Q: What does r²SCAN+rVV10 give for SnN2I2 (C2/m, no. 12)?
A: The field gradient Vzz (I) is 2.55 ×10²¹ V/m², the field gradient's asymmetry (I) is 0.10, the quadrupole coupling size (I) is 42.4 MHz and the highest NQR line (I) is 12.7 MHz.

Q: What does LDA give for Sc2AlN (P6_3/mmc, no. 194)?
A: The formation energy is -1.4 eV/atom.

Q: What does r2SCAN give for ordered W0.75Mo0.25 (P4/mmm, no. 123)?
A: The rms displacement along one axis at 298 K (W) is 0.046 Å and the rms displacement along one axis at 298 K (Mo) is 0.047 Å.

Task: estimate the r2SCAN result for SrY (P-3m1, no. 164).
Answer: bulk modulus 22 GPa

Q: What does r²SCAN+D3(BJ) give for TlAu2Sb (Pm, no. 6)?
A: The calculated band gap is 0.0 eV.

Task: estimate the HSE06 result for Cu2CdO4 (I4_1/a, no. 88).
Answer: calculated least direct gap 1.76 eV and calculated band gap with spin-orbit coupling 1.76 eV

Task: estimate the r2SCAN result for Co21PdAl17Te2 (I4mm, no. 107).
Answer: formation energy -0.4 eV/atom

Q: What does r2SCAN give for TaNi8Rh6 (P-1, no. 2)?
A: The states at the Fermi level per eV per atom of its element (Ta 5d) is 0.29, the states at the Fermi level per eV per atom of its element (Ni 3d) is 1.00 and the states at the Fermi level per eV per atom of its element (Rh 4d) is 0.83.

Q: What does r2SCAN give for La5InSn2 (I4/mcm)?
A: The site moments (In) is -0.04 μB and the site moments (Sn) is -0.04 μB.

Task: estimate the r²SCAN+U result for NiB4O7 (Cmcm) (at 600 K).
Answer: frequency below which heat is carried in 100 nm grains (50%) 153 cm-1 and frequency below which heat is carried in 100 nm grains (90%) 599 cm-1

Task: estimate the r2SCAN result for ScCu5 (F-43m, no. 216).
Answer: energy of the cheapest swap of two unlike atoms 1.77 eV

Task: estimate the r2SCAN result for Sr3RuO6 (P1, no. 1).
Answer: log moment slope with log volume 0.19 and hydrostatic bulk modulus 102 GPa

Task: estimate the r2SCAN result for GaAlPBi (P3m1) (remark: metallic, and in good metals electrons carry most of the heat; the lattice part leaves out scattering by electrons, so may be too high).
Answer: lowest optical phonon at the zone centre (negative if imaginary) 55.28 cm⁻¹, mean lattice thermal conductivity at 300 K 17.46 W/(m K), lattice thermal conductivity across the c axis at 300 K 19.94 W/(m K), lattice thermal conductivity along the c axis at 300 K 12.50 W/(m K) and mean lattice thermal conductivity at 300 K with a single isotope of each element 17.56 W/(m K)

Q: What does r²SCAN shifted to the HSE06 gap give for MgAl2O4 (R3m, no. 160)?
A: The onset of direct absorption at 1 per μm is 6.75 eV, the calculated onset above band gap is 0.40 eV, the onset of direct absorption at 10 per μm is 7.59 eV, the direct absorption at 589 nm is 0.00 per μm and the efficiency of an ideal solar cell 0.5 μm thick by direct absorption is 0.0 %.

Q: What does PBEsol give for TiMnRu2 (P4/mmm, no. 123)?
A: The lowest optical phonon at the zone centre (negative if imaginary) is 143.4 cm⁻¹.

Q: What does r²SCAN+rVV10 give for CdBi2 (Pnnm)?
A: The volume is 30 Å³/atom.